[PBEsol+DMFT] Rh2CoAl (P3m1), (11-20) surface, 5.4 Å film: γ_el = 49.56 mJ/(mol K²)
[r2SCAN] rhombohedral HfRh4Al3 (R-3m, #166): ΔE_hull = 35 meV/atom, crystal binding energy relative to isolated atoms = 5.96 eV atom⁻¹, DOS at E_F = 0.48 per eV per atom, Sommerfeld constant without mass enhancement = 9.12 mJ/(mol K²), mass density = 9.74 g/cm³, ΔH_f (incl. SOC) = -1.095 eV atom⁻¹
[r2SCAN] monoclinic Ni3Rh4Ir2 (C2/m, #12): ΔE_hull = 36 meV/atom, crystal binding energy relative to isolated atoms = 5.53 eV atom⁻¹, DOS at E_F = 1.19 per eV per atom, Sommerfeld constant without mass enhancement = 25.20 mJ/(mol K²), mass density = 13.87 g/cm³, ΔH_f (incl. SOC) = 0.011 eV atom⁻¹
[r2SCAN] tetragonal Zr2VNi (P4/mmm, #123): ΔE_hull = 65 meV/atom, crystal binding energy relative to isolated atoms = 5.34 eV atom⁻¹, DOS at E_F = 1.15 per eV per atom, Sommerfeld constant without mass enhancement = 10.80 mJ/(mol K²), mass density = 6.88 g/cm³
[r2SCAN] TiRh4Zn3 (P4/mmm): ΔE_hull = 0.0 meV/atom, crystal binding energy relative to isolated atoms = 4.54 eV atom⁻¹, DOS at E_F = 0.34 per eV per atom, Sommerfeld constant without mass enhancement = 6.40 mJ/(mol K²), mass density = 10.06 g/cm³
[r2SCAN] tetragonal SrCuSeF (P4/nmm, #129): vibrational entropy S_vib at T = 50 K = 20.8 J/(mol K), vibrational entropy S_vib at T = 100 K = 56.4 J/(mol K), vibrational entropy S_vib at T = 200 K = 111.2 J/(mol K), vibrational entropy S_vib at T = 298 K = 148.0 J/(mol K), vibrational entropy S_vib at T = 600 K = 215.6 J/(mol K), vibrational entropy S_vib at T = 1000 K = 266.0 J/(mol K)
[PBEsol+DMFT] tetragonal Cu2NiSn (P4/mmm, #123): γ_el = 4.488 mJ/(mol K²)
[r2SCAN] cubic Li2AuSn (F-43m, #216): ΔE_hull = 0.0 meV/atom, crystal binding energy relative to isolated atoms = 3.01 eV atom⁻¹, DOS at E_F = 0.24 per eV per atom, Sommerfeld constant without mass enhancement = 2.32 mJ/(mol K²), mass density = 8.05 g/cm³, ΔH_f (incl. SOC) = -0.559 eV atom⁻¹
[r2SCAN+rVV10] monoclinic TaNb2Te6 (C2/m, #12): ΔE_hull = 10 meV/atom, crystal binding energy relative to isolated atoms = 4.60 eV atom⁻¹, DOS at E_F = 0.35 per eV per atom, Sommerfeld constant without mass enhancement = 7.47 mJ/(mol K²), mass density = 7.85 g/cm³, ΔH_f (incl. SOC) = -0.497 eV atom⁻¹
[PBEsol+DMFT] TaMoWReSe8 (Pmm2): γ_el = 14.10 mJ/(mol K²)
[r2SCAN+U] tetragonal Sr2LaFe2O7 (I4/mmm, #139): ΔE_hull = 7 meV/atom, DOS at E_F = 0.08 per eV per atom, Sommerfeld constant without mass enhancement = 2.2 mJ/(mol K²), mass density = 5.85 g/cm³
[r2SCAN] monoclinic YCuS2 (P2/m, #10): heat capacity at constant volume (50 K) = 25.6 J/(mol K), heat capacity at constant volume (100 K) = 57.2 J/(mol K), heat capacity at constant volume (200 K) = 84.0 J/(mol K), heat capacity at constant volume (298 K) = 92.0 J/(mol K), heat capacity at constant volume (600 K) = 97.6 J/(mol K), heat capacity at constant volume (1000 K) = 99.2 J/(mol K)
[r2SCAN, harmonic] h-MgO (P63/mmc): r2SCAN first phonon gap ω_top/ω_bottom (no gap = 1) = 1, E_ZPE (r2SCAN) = 75.8 meV/atom, vibrational contribution to the entropy at 298 K using the r²SCAN functional = 27.4 J/(mol K) [experimental value: MgO (Fm-3m): standard entropy 6.55 cal/(mol K) (298 K, heat capacity integration)]
[r2SCAN+rVV10] cubic Cs3SbS3 (P213, #198): vibrational entropy S_vib at T = 50 K = 83.3 J/(mol K), vibrational entropy S_vib at T = 100 K = 162.4 J/(mol K), vibrational entropy S_vib at T = 200 K = 265.3 J/(mol K), vibrational entropy S_vib at T = 298 K = 330.4 J/(mol K), vibrational entropy S_vib at T = 600 K = 450.1 J/(mol K), vibrational entropy S_vib at T = 1000 K = 538.3 J/(mol K)
[r2SCAN] Ti3CPN (P-3m1): ΔE_hull = 65 meV/atom, crystal binding energy relative to isolated atoms = 6.35 eV atom⁻¹, DOS at E_F = 0.22 per eV per atom, Sommerfeld constant without mass enhancement = 3.18 mJ/(mol K²), mass density = 4.84 g/cm³
[r2SCAN+rVV10] hexagonal Ni2SbTe2 (P63/mmc, #194): vibrational entropy S_vib at T = 50 K = 22.0 J/(mol K), vibrational entropy S_vib at T = 100 K = 67.0 J/(mol K), vibrational entropy S_vib at T = 200 K = 137.5 J/(mol K), vibrational entropy S_vib at T = 298 K = 183.5 J/(mol K), vibrational entropy S_vib at T = 600 K = 268.5 J/(mol K), vibrational entropy S_vib at T = 1000 K = 332.0 J/(mol K)
[r2SCAN+rVV10] amorphous (SiO2)0.667(Ta2O5)0.333 (remark: a learned potential made the glass): phonon entropy at 300 K = 2.09 k_B per atom, E_ZPE = 87.3 meV/atom
[r2SCAN] tetragonal Ti2ZnGa (P4/mmm, #123): ΔE_hull = 11 meV/atom, crystal binding energy relative to isolated atoms = 3.84 eV atom⁻¹, DOS at E_F = 0.29 per eV per atom, Sommerfeld constant without mass enhancement = 2.72 mJ/(mol K²), mass density = 6.17 g/cm³
[PBEsol+DMFT] rhombohedral Mo2O3 (dimolybdenum trioxide) (R-3c, #167), ε = +1.5% along [11-20], all other strain components zero: γ_el = 1.185 mJ/(mol K²)
[r2SCAN+rVV10] amorphous Sn51Zn49 oxide (remark: a learned potential made the glass): phonon entropy at 300 K = 2.55 k_B per atom, E_ZPE = 64.2 meV/atom
[r2SCAN] tetragonal Mg3Ni (P42/mnm, #136): ΔE_hull = 36 meV/atom, crystal binding energy relative to isolated atoms = 2.50 eV atom⁻¹, DOS at E_F = 0.56 per eV per atom, Sommerfeld constant without mass enhancement = 5.24 mJ/(mol K²), mass density = 2.79 g/cm³
[PBEsol+DMFT] Sc2TiTe4 (Cmmm): γ_el = 36.470 mJ/(mol K²)
[r2SCAN+U] double perovskite strontium nickel tungstate (Sr2NiWO6) (I4/m, #87): heat capacity at constant volume (50 K) = 40 J/(mol K), heat capacity at constant volume (100 K) = 97 J/(mol K), heat capacity at constant volume (200 K) = 165 J/(mol K), heat capacity at constant volume (298 K) = 198 J/(mol K), heat capacity at constant volume (600 K) = 233 J/(mol K), heat capacity at constant volume (1000 K) = 243 J/(mol K)
[PBEsol+DMFT] cubic Nb3Bi (Pm-3n, #223): γ_el = 3.380 mJ/(mol K²)